First-principles data

| Crystal | Space group | Theory | Remark | Formation enthalpy [eV atom⁻¹] |
|---|---|---|---|---|
| Sr23CdNi24O72 | Cm, no. 8 | r2SCAN+U | - | -1.83 |
| ordered VS0.5Se1.5 | Pmm2, no. 25 | r2SCAN+rVV10 | - | -0.91 |
| Ga3AlP3N | Amm2 | GGA-PBEsol | - | -0.39 |
| Mg2AsCl | P4/mmm, no. 123 | WC | - | -0.96 |
| K2CuIn3Se6 | C2/c, no. 15 | r2SCAN+rVV10 | - | -0.91 |
| Ba3NiOs2O9 | P-3m1, no. 164 | r2SCAN+U | - | -2.17 |
| AgSn2Sb | R-3m, no. 166 | DFT-LDA | doubtful: it includes the strain energy of another functional's geometry | 0.07 |
| Ba2Au3P3 | Immm, no. 71 | vdW-DF-C09 | doubtful: it includes the strain energy of another functional's geometry | -0.65 |
| Ta2ZnAl3 | P63/mmc, no. 194 | r²SCAN | - | -0.31 |
| Ti2HgI2Br2 | C2/m, no. 12 | BEEF-vdW | doubtful: it relaxed to a cell whose proportions differ from the given one's by over 8% | -0.91 |
| La2PtO5 | P21/c, no. 14 | r²SCAN | - | -2.60 |
| NpPtPH | P3m1 | r²SCAN | - | -1.01 |